Calculated properties

Within PET-OMAD-S (machine-learned potential), rhombohedral Al4Pt2Ru (R-3m, no. 166) ([0001] axis strained uniaxially by -2%) is found to have an average volume per atom of 14.8 Å^3/atom.

RbCrSn2Cl8 (P-1) was studied in r2SCAN+U+rVV10, where its Néel point equals 1.8 K, its T_ord (mean field) equals 3.1 K, its Weiss temperature θW equals -2.5 K, its spin-wave bandwidth equals 0.59 meV, its maximum magnon velocity equals 0.45 km s⁻¹ and its lowest spin-wave speed c_min equals 0.16 km s⁻¹.

Within r2SCAN+rVV10, tetragonal SnKCsF4 (I4mm, no. 107) is found to have a dNN(Sn–F) of 2.10 angstrom, a dNN(K–F) of 2.48 angstrom and a dNN(Cs–F) of 3.05 angstrom.

tetragonal InRh3 (I4/mmm, no. 139) was studied in DFT-r2SCAN, where its unscreened Drude ħω_p equals 2.84 eV, its lowest plasmon frequency equals 21.04 eV, its quasi-static Q_LSPR (−ε1/ε2) at 633 nm equals 0.28, its solar-weighted absorptance of an optically thick sample equals 31 %, its luminous transmittance T_lum for a 10 nm thin film equals 13 % and its width of the photon-energy range with hyperbolic dispersion equals 0.00 eV.

hexagonal Sn2FeNb6 (P-62m, no. 189) was studied in OFR2, where its N(E) within ~0.2 eV of EF equals 0.760 states/eV per atom.

Within DFT-r2SCAN, cubic InCo4Hf (F-43m, no. 216) is found to have a B of 137 GPa.

Within DFT-HSE06, Pd4AuSn (C2/m) (-0.75% uniaxial strain along [001]) is found to have a lowest zone-centre optic mode frequency (negative when imaginary) of 94.11 cm-1.

Within r2SCAN with spin–orbit coupling, holes in BaCa2Te3 (P-3m1) is found to have a S at carrier concentration 1e+18 cm⁻³ and T = 600 K of 540 μV/K, a S at carrier concentration 1e+19 cm⁻³ and T = 600 K of 345 μV/K and a S at carrier concentration 1e+20 cm⁻³ and T = 600 K of 168 μV/K.

Within DFT-r2SCAN, monoclinic PdNi3Zr3As4 (Pm, no. 6) is found to have a dNN(Ni–As) of 2.34 angstrom, a dNN(Pd–As) of 2.50 angstrom and a dNN(Zr–As) of 2.62 angstrom.

Within DFT-r2SCAN, Ni7GeSb2 (I4/mmm) is found to have a number of 5s electrons per antimony atom in filled states of 1.6, a normalized first moment of the occupied Sb 5s projected density of states about EF of -10.49 eV, a number of 5p electrons per antimony atom in filled states of 3.6 and a normalized first moment of the occupied Sb 5p projected density of states about EF of -4.34 eV.

Li3NpV2Se6 (P-1) was studied in DFT-r2SCAN, where its energy above the ground-state hull equals 0.0 meV per atom, its cohesive energy of the solid equals 4.17 eV/atom, its theoretical density equals 5.67 g/cm^3 and its formation energy with SOC equals -1.364 eV/atom.

Within DFT-r2SCAN, C15 HfCo2 (Fd-3m) is found to have a mean Hf on-site force constant of 145 N/m and a mean Co on-site force constant of 173 N/m.